First-principles data

According to r2SCAN, TiPd4 intermetallic [#87] has an interband ε2 (3 eV) of 17 and an interband ε2 (5 eV) of 5.7. At the r2SCAN level, Hf4CN3 [#139] shows a resistivity at 300 K of 14 μΩ cm. At the r²SCAN+rVV10 level, C10H12F8 [P21/c] shows a mean Bader basin volume (C) of 6.3 Å³, a mean Bader basin volume (H) of 5.8 Å³ and a mean Bader basin volume (F) of 14.7 Å³. At the r²SCAN+rVV10 level, Li4Zn2GaAsS8 [#5] shows a volume of 20 Å³ per atom. According to r2SCAN, barium cadmium tungsten oxide (Ba2CdWO6) [#87] (at p = 4 GPa) has a lowest optical phonon at the zone centre (negative if imaginary) of 44.82 cm⁻¹. According to r²SCAN shifted to the HSE06 gap, sodium calcium mercury fluoride (Na2CaHgF8) [#10] has a refractive index at long wavelengths of 2.28, an electronic permittivity of 5.21, a birefringence at long wavelengths of 0.700, a birefringence at 589 nm of 1.305 and an onset of direct absorption at 1 per μm of 0.98 eV. According to r²SCAN+U shifted to the HSE06 gap, CoAsO4 [#109] has a refractive index at long wavelengths of 2.24, an electronic permittivity of 5.04, a refractive index at 589 nm of 2.32, a birefringence at long wavelengths of 0.175, a birefringence at 589 nm of 0.184 and a Abbe number of 22. According to r²SCAN+rVV10, Ba4SnTeI2 [#10] has a sunlight absorbed by an opaque piece of 77 %, a daylight through a 10 nm film of 64 %, a width of hyperbolic range of 0.00 eV and a mean interband ε2 from 800 to 2500 nm of 4.4.